Simulation summary

According to r²SCAN, hexagonal ScCuGe (P6_3/mmc, #194) has a hull distance of 56 meV per atom, an atomisation energy per atom of 4.59 eV/atom, a DOS at E_F of 0.35 per eV per atom, a bare Sommerfeld coefficient of 2.46 mJ/(mol K²) and a density of 6.08 g/cc.
At the r²SCAN level, LaGaSnGe (Pmmm) shows a hull distance of 148 meV per atom, an atomisation energy per atom of 3.97 eV/atom, a DOS at E_F of 0.42 per eV per atom, a bare Sommerfeld coefficient of 3.96 mJ/(mol K²), a density of 6.98 g/cc and a formation energy E_f calculated with spin–orbit coupling (SOC) of -0.498 eV/atom.
According to r²SCAN, monoclinic CaCo3As2 (C2/m, #12) has a hull distance of 82 meV per atom, an atomisation energy per atom of 4.08 eV/atom, a DOS at E_F of 0.49 per eV per atom, a bare Sommerfeld coefficient of 6.96 mJ/(mol K²) and a density of 6.51 g/cc.
According to r²SCAN, tetragonal BaY4Al5 (P4/mmm, #123) has a hull distance of 105 meV per atom, an atomisation energy per atom of 4.00 eV/atom, a DOS at E_F of 0.45 per eV per atom, a bare Sommerfeld coefficient of 10.6 mJ/(mol K²) and a density of 4.10 g/cc.
According to r²SCAN, SrNiGe (Pnma) has a hull distance of 0.0 meV per atom, an atomisation energy per atom of 3.99 eV/atom, a DOS at E_F of 0.54 per eV per atom, a bare Sommerfeld coefficient of 3.78 mJ/(mol K²) and a density of 5.38 g/cc.
According to r²SCAN, rhombohedral Mg2Ni3In2 (R-3m, #166) has a hull distance of 30 meV per atom, an atomisation energy per atom of 3.35 eV/atom, a DOS at E_F of 0.35 per eV per atom, a bare Sommerfeld coefficient of 5.74 mJ/(mol K²) and a density of 6.72 g/cc.
At the r²SCAN level, hexagonal Zr4SiC2As (P-6m2, #187) shows a hull distance of 100 meV per atom, an atomisation energy per atom of 6.67 eV/atom, a DOS at E_F of 0.38 per eV per atom, a bare Sommerfeld coefficient of 7.20 mJ/(mol K²) and a density of 6.24 g/cc.
At the r²SCAN level, tetragonal Cr3PtN (P-4m2, #115) shows a hull distance of 18 meV per atom, an atomisation energy per atom of 4.70 eV/atom, a DOS at E_F of 0.74 per eV per atom, a bare Sommerfeld coefficient of 8.70 mJ/(mol K²), a density of 9.80 g/cc and a formation energy E_f calculated with spin–orbit coupling (SOC) of -0.512 eV/atom.
According to r²SCAN, RhPdCu (P4/nmm) has a hull distance of 77 meV per atom, an atomisation energy per atom of 4.48 eV/atom, a DOS at E_F of 1.06 per eV per atom, a bare Sommerfeld coefficient of 7.53 mJ/(mol K²) and a density of 11.23 g/cc.
At the r2SCAN+rVV10 level, orthorhombic Cs2MnTe3 (Cmcm, #63) shows a hull distance of 85 meV per atom, an atomisation energy per atom of 2.98 eV/atom, a DOS at E_F of 0.50 per eV per atom, a bare Sommerfeld coefficient of 7.08 mJ/(mol K²), a density of 4.77 g/cc and a formation energy E_f calculated with spin–orbit coupling (SOC) of -0.893 eV/atom.
According to r²SCAN, orthorhombic LiCaGe (Pnma, #62) has a hull distance of 70 meV per atom, an atomisation energy per atom of 3.04 eV/atom, a DOS at E_F of 0.58 per eV per atom, a bare Sommerfeld coefficient of 4.11 mJ/(mol K²) and a density of 3.08 g/cc.
At the r²SCAN level, tetragonal ScNi4Zn8 (I4/mmm, #139) shows a hull distance of 0.0 meV per atom, an atomisation energy per atom of 2.94 eV/atom, a DOS at E_F of 0.50 per eV per atom, a bare Sommerfeld coefficient of 15.2 mJ/(mol K²) and a density of 7.69 g/cc.
According to r²SCAN, orthorhombic CoNiPt2 (Cmmm, #65) has a hull distance of 3 meV per atom, an atomisation energy per atom of 5.32 eV/atom, a DOS at E_F of 0.70 per eV per atom, a bare Sommerfeld coefficient of 6.60 mJ/(mol K²), a density of 15.85 g/cc and a formation energy E_f calculated with spin–orbit coupling (SOC) of -0.127 eV/atom.
At the r²SCAN level, tetragonal Ru2InGe (P4/mmm, #123) shows a hull distance of 86 meV per atom, an atomisation energy per atom of 4.85 eV/atom, a DOS at E_F of 0.37 per eV per atom, a bare Sommerfeld coefficient of 3.52 mJ/(mol K²) and a density of 10.8 g/cc.
According to r²SCAN, tetragonal Li2CoIn8 (P4/mmm, #123) has a hull distance of 23 meV per atom, an atomisation energy per atom of 2.59 eV/atom, a DOS at E_F of 0.35 per eV per atom, a bare Sommerfeld coefficient of 9.1 mJ/(mol K²) and a density of 6.88 g/cc.
At the r²SCAN level, Sr6RhCu (P-31c) shows a hull distance of 46 meV per atom, an atomisation energy per atom of 2.61 eV/atom, a DOS at E_F of 0.70 per eV per atom, a bare Sommerfeld coefficient of 13.28 mJ/(mol K²) and a density of 3.36 g/cc.
According to r²SCAN, CaIn5O8 (F-43m) has a hull distance of 56 meV per atom, an atomisation energy per atom of 4.59 eV/atom, a DOS at E_F of 0.09 per eV per atom, a bare Sommerfeld coefficient of 3.1 mJ/(mol K²) and a density of 6.18 g/cc.
At the r²SCAN level, La2ZrIr3Ge4 (P-4m2) shows a hull distance of 82 meV per atom, an atomisation energy per atom of 5.90 eV/atom, a DOS at E_F of 0.58 per eV per atom, a bare Sommerfeld coefficient of 13.7 mJ/(mol K²), a density of 10.34 g/cc and a formation energy E_f calculated with spin–orbit coupling (SOC) of -0.850 eV/atom.
According to r²SCAN, ZrNi4 (Imma) has a hull distance of 68 meV per atom, an atomisation energy per atom of 5.16 eV/atom, a DOS at E_F of 0.50 per eV per atom, a bare Sommerfeld coefficient of 5.90 mJ/(mol K²) and a density of 8.70 g/cc. In the lab, ZrNi4 (phase not stated) shows a density of 8.4 g/cm³.
At the r²SCAN level, rhombohedral Pt3Cu4 (R-3, #148) shows a hull distance of 40 meV per atom, an atomisation energy per atom of 4.80 eV/atom, a DOS at E_F of 0.59 per eV per atom, a bare Sommerfeld coefficient of 9.73 mJ/(mol K²), a density of 15.16 g/cc and a formation energy E_f calculated with spin–orbit coupling (SOC) of -0.126 eV/atom.
At the r²SCAN level, orthorhombic SrPd2In (Pmmn, #59) shows a hull distance of 10 meV per atom, an atomisation energy per atom of 3.80 eV/atom, a DOS at E_F of 0.30 per eV per atom, a bare Sommerfeld coefficient of 2.80 mJ/(mol K²) and a density of 7.24 g/cc.
According to r²SCAN, trigonal HfNb3Fe8 (P3m1, #156) has a hull distance of 9 meV per atom, an atomisation energy per atom of 5.32 eV/atom, a DOS at E_F of 0.80 per eV per atom, a bare Sommerfeld coefficient of 22.8 mJ/(mol K²), a density of 8.98 g/cc and a formation energy E_f calculated with spin–orbit coupling (SOC) of -0.078 eV/atom.
At the r²SCAN level, orthorhombic Y2Co5Ni5 (Pmmm, #47) shows a hull distance of 73 meV per atom, an atomisation energy per atom of 4.74 eV/atom, a DOS at E_F of 0.79 per eV per atom, a bare Sommerfeld coefficient of 22.3 mJ/(mol K²) and a density of 7.80 g/cc.
At the r²SCAN level, CuZnAl2 (R-3m) shows a hull distance of 107 meV per atom, an atomisation energy per atom of 3.19 eV/atom, a DOS at E_F of 0.26 per eV per atom, a bare Sommerfeld coefficient of 2.44 mJ/(mol K²) and a density of 5.30 g/cc.
According to r²SCAN, tetragonal Ni2AuZn4 (I4/mmm, #139) has a hull distance of 107 meV per atom, an atomisation energy per atom of 2.79 eV/atom, a DOS at E_F of 0.37 per eV per atom, a bare Sommerfeld coefficient of 6.09 mJ/(mol K²), a density of 9.56 g/cc and a formation energy E_f calculated with spin–orbit coupling (SOC) of -0.134 eV/atom.
According to r²SCAN, tetragonal CrMnFeGa (I-4m2, #119) has a hull distance of 87 meV per atom, an atomisation energy per atom of 3.60 eV/atom, a DOS at E_F of 0.77 per eV per atom, a bare Sommerfeld coefficient of 7.24 mJ/(mol K²) and a density of 7.26 g/cc.
At the r²SCAN level, tetragonal BaScMg2 (P4/mmm, #123) shows a hull distance of 92 meV per atom, an atomisation energy per atom of 2.35 eV/atom, a DOS at E_F of 0.84 per eV per atom, a bare Sommerfeld coefficient of 7.88 mJ/(mol K²) and a density of 3.11 g/cc.
At the r²SCAN level, hexagonal SrScIn (P6_3/mmc, #194) shows a hull distance of 156 meV per atom, an atomisation energy per atom of 3.04 eV/atom, a DOS at E_F of 0.15 per eV per atom, a bare Sommerfeld coefficient of 1.05 mJ/(mol K²) and a density of 4.56 g/cc.
At the r²SCAN level, hexagonal YFe6Si6 (P6/mmm, #191) shows a hull distance of 41 meV per atom, an atomisation energy per atom of 4.98 eV/atom, a DOS at E_F of 0.34 per eV per atom, a bare Sommerfeld coefficient of 10.5 mJ/(mol K²) and a density of 5.83 g/cc.
According to r²SCAN, Sr2Ag3Sn (Pmc21) has a hull distance of 34 meV per atom, an atomisation energy per atom of 2.98 eV/atom, a DOS at E_F of 0.63 per eV per atom, a bare Sommerfeld coefficient of 8.88 mJ/(mol K²), a density of 6.43 g/cc and a formation energy E_f calculated with spin–orbit coupling (SOC) of -0.399 eV/atom.
According to r²SCAN, tetragonal Hf2Pt9Ge (P4/mmm, #123) has a hull distance of 74 meV per atom, an atomisation energy per atom of 6.49 eV/atom, a DOS at E_F of 0.23 per eV per atom, a bare Sommerfeld coefficient of 6.5 mJ/(mol K²), a density of 19.12 g/cc and a formation energy E_f calculated with spin–orbit coupling (SOC) of -0.811 eV/atom.
At the r²SCAN level, tetragonal Ti12NiZn3 (P4/mmm, #123) shows a hull distance of 65 meV per atom, an atomisation energy per atom of 4.17 eV/atom, a DOS at E_F of 0.98 per eV per atom, a bare Sommerfeld coefficient of 36.8 mJ/(mol K²) and a density of 5.44 g/cc.